DFT results

formula	symmetry	method	disagreement between the RPA's formation energy and the functional's [eV per atom]
La5Sb4S	I4/m	derived from r2SCAN and from the RPA on formation and cohesion (on r2SCAN's orbitals)	0.144